DFT results

Task: estimate the DFT (r2SCAN) result for EuNi2Si2 [I4/mmm].
Answer: energy above the convex hull 0.0 meV atom⁻¹, cohesive energy E_c 4.85 eV/atom, D(E_F) 0.87 per eV per atom, γ_band 10.20 mJ/(mol K²) and ρ 6.95 g/cm^3